Calculated properties

| Crystal | Symmetry | Method | Cell volume per atom [Å³/atom] |
|---|---|---|---|
| lanthanum iridium palladium silicide (La3Ir2Pd2Si4) | Immm | r²SCAN | 19.9 |
| cesium cobalt protactinium oxide (CsCo2PaO6) | Cmcm | r2SCAN+U | 17.9 |
| In4SnTe4 | Pa-3 | HSE | 35.1 |
| intermetallic Cr3Pd12Zn | P4/mmm | r²SCAN | 14.7 |